DFT results

crystal  case  theory  enthalpy of solution of Fe [eV]  Fe dissolution enthalpy under solute-saturated conditions [eV]  ΔV_rel(Fe) [Å3]
epsilon-Co3N  Fe in dilute solid solution  r2SCAN  -0.20  0.24  0.7